Computed values

r2SCAN+U predicts that tetragonal Cs$_{2}$MnF$_{5}$ (P4/mmm) has a mean-field critical temperature of 145 K, a Curie–Weiss temperature of -147 K, a magnon energy bandwidth of 19 meV, a max. magnon speed of 12 km/s and a velocity of the slowest spin waves of 0.45 km/s. When Cs2MnF5 (phase not stated) is measured, the Curie-Weiss temperature is -345 K (magnetic susceptibility).